Computed values

Formula, Symmetry, System, Functional, Remark, Energy of formation [eV]
Zr4InGeN2, P-6m2, "neutral Ge-on-In antisite (Ge_In), 32-atom supercell, referenced to the pure elements", DFT-HSE06, doubtful: it includes the strain energy of another functional's geometry, 0.20
WTi2SiC4, Pm, "neutral vacancy on the C sublattice (V_C) (next to 2 Si and 2 W), 32-atom supercell, referenced to the pure elements", DFT-HSE06, doubtful: it includes the strain energy of another functional's geometry, 1.67